Within r2SCAN+rVV10, tetragonal Ta<sub>2</sub>Cs<sub>3</sub>OCl<sub>10</sub> in I4/mmm is found to have an energy above hull of 1 meV/atom, a cohesive energy of 4.31 eV/atom, a density of 3.88 g/cm³ and a formation energy with spin-orbit coupling of -2.124 eV/atom.

Within r2SCAN, SrCuZn2F8 in Cmmm is found to have an energy above hull of 93 meV/atom, a cohesive energy of 4.04 eV/atom and a density of 4.50 g/cm³.

monoclinic ScNiKS<sub>3</sub> in P2<sub>1</sub>/m was studied in r2SCAN, where its energy above hull equals 51 meV/atom, its cohesive energy equals 4.53 eV/atom and its density equals 2.89 g/cm³.

Within r2SCAN+rVV10, C22H14BrN3 in Cc is found to have an energy above hull of 248 meV/atom, a cohesive energy of 5.40 eV/atom and a density of 1.59 g/cm³.

Within r2SCAN+U, orthorhombic Ba<sub>4</sub>Mn<sub>3</sub>O<sub>10</sub>B in Amm2 is found to have an energy above hull of 9 meV/atom and a density of 5.82 g/cm³.

Within r2SCAN, monoclinic RbHPO<sub>3</sub>F in P2<sub>1</sub>/c is found to have an energy above hull of 0.0 meV/atom, a cohesive energy of 4.55 eV/atom and a density of 2.88 g/cm³.

trigonal Ag<sub>2</sub>ThP<sub>2</sub> in P-3m1 was studied in r2SCAN, where its energy above hull equals 2 meV/atom, its cohesive energy equals 4.46 eV/atom, its density equals 8.03 g/cm³ and its formation energy with spin-orbit coupling equals -0.766 eV/atom.

GdTm(PO4)2 in I-4m2 was studied in r2SCAN (remark: 4f levels left out), where its energy above hull equals 8 meV/atom, its density equals 5.98 g/cm³ and its net moment without the 4f moments of Tm equals 7 μB per formula unit.

Within r2SCAN+rVV10, monoclinic MgSb<sub>2</sub>F<sub>12</sub> in C2 is found to have an energy above hull of 9 meV/atom, a cohesive energy of 3.99 eV/atom, a density of 4.36 g/cm³ and a formation energy with spin-orbit coupling of -2.776 eV/atom.

trigonal PuCaTlBr<sub>6</sub> in P-31c was studied in r2SCAN+rVV10, where its energy above hull equals 45 meV/atom, its cohesive energy equals 3.72 eV/atom, its density equals 4.89 g/cm³ and its formation energy with spin-orbit coupling equals -1.780 eV/atom.

orthorhombic Ga<sub>4</sub>PbCaO<sub>8</sub> in Imm2 was studied in r2SCAN, where its energy above hull equals 19 meV/atom, its cohesive energy equals 4.92 eV/atom, its density equals 5.69 g/cm³ and its formation energy with spin-orbit coupling equals -2.112 eV/atom.

CaNiMoO(PO4)2 in Pnma was studied in r2SCAN+U, where its energy above hull equals 9 meV/atom and its density equals 3.83 g/cm³.